DFT (PBE) predicts that trigonal HfNbAlC [P-3m1, trigonal] has a cell volume (8 atoms) of 125.4 Å³.
DFT (PBEsol) gives cubic CdO [Fm-3m, cubic] a cell volume of 102.9 Å³ and a number of atoms in the cell of 8.
hybrid DFT (HSE06) predicts that monoclinic ordered Ga0.5Al0.5Cl2 [P21/c, monoclinic] has a cell volume (24 atoms) of 735.6 Å³.
PBE+U predicts that cubic In2O [Pn-3m, cubic] has a cell volume of 135.6 Å³, a number of formula units Z of 2 and a volume per atom of 22.60 Å³.
DFT (PBEsol) predicts that tetragonal Pt4In [I4/m, tetragonal] has a cell volume of 158.4 Å³, a number of atoms in the cell of 10 and a volume per atom of 15.84 Å³.
DFT (r2SCAN) gives monoclinic CsKSr2Mg8Al6Si2N16 [P2/m, monoclinic] a cell volume (36 atoms) of 451.1 Å³ and a volume per atom of 12.53 Å³.
PET-OMat-S (machine-learned potential) gives tetragonal Co2FeZn [P4/mmm, tetragonal] a cell volume of 46.39 Å³, a number of atoms in the cell of 4 and a volume per atom of 11.60 Å³.
r2SCAN+rVV10 predicts that C8H14N2O7 [P-1] has a cell volume of 512.1 Å³ and a number of atoms in the cell of 62.